Calculated properties

Formula & Space group & Case & Functional & Result \\
\hline
Mo$_{0.119}$Cr$_{0.881}$Si$_2$ & No. 180 & randomly substituted solid solution & hybrid DFT (HSE06) & energy separation between the VBM and the lowest conduction band at the K point 1.54 eV \\
Ti0.233Zr0.767S3 & P21/m & random alloy & hybrid DFT (HSE06) & energy of the lowest conduction band near the k-point (0.22, 0, −0.02) above the valence-band top 2.04 eV; band gap to the lowest conduction band at (0.5, 0, 0) on the Brillouin zone boundary 2.17 eV; band gap to the lowest conduction band at (0.5, 0, −0.5) on the Brillouin zone boundary 2.18 eV \\